With r²SCAN+rVV10, we obtain for Bi2Ge2S5 in P21/m an energy of formation of -0.35 eV/atom.
Calculations on Ni2In-type CaH2 in P63/mmc with r2SCAN yield an electron density of states mass of 1.3 m_e, an effective density of conduction states at 300 K of 3.9e+19 per cm³, a distance to the next conduction band of 0.00 eV, a hole mass of 0.27 m_e, a hole density of states mass of 0.49 m_e and an effective density of valence states at 300 K of 8.5e+18 per cm³.
With HSE12, we obtain for Sn2ZrPbO6 in P4mm (at 7.5 GPa) a computed smallest direct gap of 3.597 eV.
Calculations on TaZrMn$_{4}$ in F$\bar{4}$3m (at the lattice parameters of HfZrMn$_{4}$) with HSE06 yield a net moment of 1.82 μB/atom.